Calculated properties

Calculations on magnesium germanium arsenide in I-42d, no. 122 with OFR2 yield a conventional cell volume of 389.2 Å³, a number of formula units Z of 4 and a volume per atom of 24.32 Å³. Calculations on RbKAl2F8 in Cmmm, no. 65 with PET-MAD-S 1.6 (machine-learned potential) yield a cell volume of 320.5 Å³ and a number of formula units Z of 2. With r2SCAN meta-GGA, we obtain for LiAlO2 in P41212 a unit-cell volume of 166.2 Å³, a number of atoms in the cell of 16 and a volume per atom of 10.39 Å³. With HSE06 hybrid DFT, we obtain for PbTaNO2 in P4mm a unit-cell volume of 68.91 Å³ and a number of atoms in the cell of 5. Calculations on CaHg2I2 in P-3m1, no. 164 with r2SCAN+rVV10 yield a unit cell volume (5 atoms) of 190.5 Å³ and a volume per atom of 38.10 Å³. With SevenNet-l3i5 (machine-learned potential), we obtain for O'3-NaNiO2 in C2/m a cell volume of 81.97 Å³ and a number of formula units Z of 2. Calculations on K3HF2 in Immm, no. 71 with r2SCAN meta-GGA yield a conventional cell volume of 237.0 Å³ and a number of atoms in the cell of 12. Calculations on In3Ga3N4As2 in P3m1, no. 156 with DFT (PBE) yield a volume of the unit cell of 211.9 Å³ and a number of formula units Z of 1. Calculations on TiRu6Si5 in Cmmm, no. 65 with MACE-MPA-0 (machine-learned potential) yield a unit-cell volume of 309.1 Å³ and a number of atoms in the cell of 24. With r2SCAN+rVV10, we obtain for rock salt sodium fluoride in Fm-3m, no. 225 a unit cell volume (Z = 4) of 95.52 Å³ and a volume per atom of 11.94 Å³. Calculations on HfBi6Te2 in P-3m1, no. 164 with r2SCAN+D4 yield a cell volume of 318.8 Å³ and a number of atoms in the cell of 9. Calculations on cadmium metastannate in R3c, no. 161 with HSE06 hybrid DFT yield a conventional cell volume (hexagonal axes, Z = 6) of 370.3 Å³ and a volume per atom of 12.34 Å³. With HSE06 hybrid DFT, we obtain for Zr4PdZn in Cmmm, no. 65 a conventional cell volume of 244.0 Å³ and a number of atoms in the cell of 12. With DFT (PBE), we obtain for TiNb in Cmmm, no. 65 a cell volume V (4 atoms) of 70.20 Å³. Calculations on Pt2AgIn in P4/mmm, no. 123 with DFT (PBEsol) yield a unit-cell volume of 65.34 Å³ and a number of formula units Z of 1. Calculations on ScPdCuGe2 in I-4m2, no. 119 with SevenNet-l3i5 (machine-learned potential) yield a cell volume V of 167.0 Å³, a number of formula units Z of 2 and a volume per atom of 16.70 Å³. With DFT (PBEsol), we obtain for Fe3CuSb4Te4 in Pm, no. 6 (remark: not the ground state) a unit cell volume of 328.3 Å³, a number of atoms in the cell of 12 and a volume per atom of 27.36 Å³. With PET-OMat-S (machine-learned potential), we obtain for TiCdGa2 in P4/mmm, no. 123 a unit cell volume (4 atoms) of 69.14 Å³ and a volume per atom of 17.29 Å³. With optB88-vdW, we obtain for HfTe2 in P63mc a volume of the unit cell (6 atoms) of 186.8 Å³. With r2SCAN meta-GGA, we obtain for HfAu4Ga in Cmmm, no. 65 a volume of the unit cell of 211.8 Å³ and a number of formula units Z of 2. With PET-OMat-S (machine-learned potential), we obtain for γ-Si3N4 in Fd-3m a unit-cell volume (56 atoms) of 472.2 Å³. Calculations on LiYbPb in P-6m2, no. 187 with MACE-MPA-0 (machine-learned potential) yield a volume of the unit cell of 237.0 Å³, a number of formula units Z of 3 and a volume per atom of 26.33 Å³. With BEEF-vdW, we obtain for silver chromium diselenide in P63mc, no. 186 a cell volume of 177.6 Å³, a number of atoms in the cell of 8 and a volume per atom of 22.20 Å³. Calculations on Sc4IrCu3 in P4/mmm, no. 123 with r2SCAN meta-GGA yield a volume of the conventional unit cell of 134.7 Å³ and a number of formula units Z of 1. Calculations on MgHg2S2Se in Cmc21, no. 36 with r2SCAN meta-GGA yield a volume of the unit cell (24 atoms) of 624.9 Å³ and a volume per atom of 26.04 Å³. With r2SCAN meta-GGA, we obtain for SrMg2Ga2N4 in P4/m, no. 83 a unit-cell volume (Z = 2) of 230.4 Å³ and a volume per atom of 12.80 Å³. Calculations on AlSbI6 in C2/m with r2SCAN+rVV10 yield a cell volume V (32 atoms) of 1350 Å³. Calculations on Ca3Cd2As4 in C2/m with SOGGA yield a volume of the conventional unit cell of 414.3 Å³, a number of atoms in the cell of 18 and a volume per atom of 23.02 Å³. Calculations on K3Ag3As2 in R-3m with r2SCAN+rVV10 yield a unit-cell volume (hexagonal axes) of 644.6 Å³, a number of atoms in the cell of 24 and a volume per atom of 26.86 Å³. With DFT (PBEsol), we obtain for VPtAl in F-43m a cell volume V of 198.1 Å³ and a number of atoms in the cell of 12. With r2SCAN+rVV10, we obtain for K3NpPu3Te8 in R-3m, no. 166 a cell volume (hexagonal axes, Z = 3) of 1736 Å³. Calculations on 2H-YCuO2 in P63/mmc with r2SCAN meta-GGA yield a unit cell volume (Z = 2) of 122.7 Å³.